With r²SCAN, we obtain for Ta3Nb4W2 (C2/m) a N(E_F) with SOC of 1.06 per eV per atom and an atomisation energy per atom including spin-orbit effects of 7.04 eV atom⁻¹.
With r²SCAN, we obtain for Ho3Ag4Sn4 (Immm, no. 71) a N(E_F) with SOC of 0.21 per eV per atom.
Calculations on K2TlSeS (P21/m) with r2SCAN+rVV10 yield a N(E_F) with SOC of 0.10 per eV per atom.
With r2SCAN+rVV10, we obtain for BaPtAs (P-6m2) a N(E_F) with SOC of 0.68 per eV per atom.
Calculations on Pt5Zn6 (Immm, no. 71) with r²SCAN yield a N(E_F) with SOC of 0.23 per eV per atom and an atomisation energy per atom including spin-orbit effects of 3.68 eV atom⁻¹.
With r²SCAN, we obtain for Hf10VSb5 (I422, no. 97) a N(E_F) with SOC of 0.67 per eV per atom.
Calculations on GdYC2I2 (Cm) with r2SCAN+rVV10 yield a N(E_F) with SOC of 0.27 per eV per atom.
With r²SCAN, we obtain for Li5Hg4Pb (P4/mmm) a N(E_F) with SOC of 0.28 per eV per atom.
Calculations on MnFe2PtN (P4/mmm, no. 123) with r²SCAN yield a N(E_F) with SOC of 0.52 per eV per atom and an atomisation energy per atom including spin-orbit effects of 4.81 eV atom⁻¹.
Calculations on NbWIr2 (Pmmm, no. 47) with r²SCAN yield a N(E_F) with SOC of 0.66 per eV per atom and an atomisation energy per atom including spin-orbit effects of 7.11 eV atom⁻¹.
With r2SCAN+rVV10, we obtain for TlAg2PtCl8 (P-1) a N(E_F) with SOC of 0.26 per eV per atom.
With r²SCAN, we obtain for ZrWMo14 (Cmmm) a N(E_F) with SOC of 0.48 per eV per atom.
Calculations on FeCuSb (P4/nmm, no. 129) with r²SCAN yield a N(E_F) with SOC of 0.39 per eV per atom.
Calculations on Mg3NbIr4 (P4/mmm, no. 123) with r²SCAN yield a N(E_F) with SOC of 0.22 per eV per atom and an atomisation energy per atom including spin-orbit effects of 5.18 eV atom⁻¹.
Calculations on BaAu4Al8Si (I4/mmm, no. 139) with r²SCAN yield a N(E_F) with SOC of 0.25 per eV per atom.
With r²SCAN, we obtain for ZrRh4Sn3 (I4/mmm, no. 139) a N(E_F) with SOC of 0.61 per eV per atom.
With r²SCAN, we obtain for Ce2CrIrP2O2 (P-4m2, no. 115) a N(E_F) with SOC of 0.69 per eV per atom.
Calculations on HfTi2Ag (P4/mmm, no. 123) with r²SCAN yield a N(E_F) with SOC of 0.77 per eV per atom.
With r²SCAN, we obtain for Zr6Rh5Pt (Immm, no. 71) a N(E_F) with SOC of 0.81 per eV per atom and an atomisation energy per atom including spin-orbit effects of 6.23 eV atom⁻¹.
With r²SCAN, we obtain for Hf2AlN MAX phase (P63/mmc, no. 194) a N(E_F) with SOC of 0.32 per eV per atom and an atomisation energy per atom including spin-orbit effects of 6.28 eV atom⁻¹.
With r²SCAN, we obtain for V3WIr4 (Cmmm) a N(E_F) with SOC of 0.75 per eV per atom and an atomisation energy per atom including spin-orbit effects of 6.37 eV atom⁻¹.
With r2SCAN+rVV10, we obtain for La6SbP2Te3 (C2/m, no. 12) a N(E_F) with SOC of 0.39 per eV per atom.
Calculations on CuAuO2 (P63/mmc, no. 194) with r²SCAN yield a N(E_F) with SOC of 0.32 per eV per atom.
With r²SCAN, we obtain for Au2Zn8In (C2/m, no. 12) a N(E_F) with SOC of 0.24 per eV per atom.